Computed values

[r2SCAN] HfZrO4 [P-4m2], at 10 GPa (remark: without LO-TO splitting): highest Γ-point phonon frequency = 704 cm⁻¹
[MACE-MPA-0 (machine-learned potential)] cubic Ba2MnTeO6 [Fm-3m], under biaxial strain of -1.5% in the (001) plane (remark: not the ground state; without LO-TO splitting): highest Γ-point phonon frequency = 686 cm⁻¹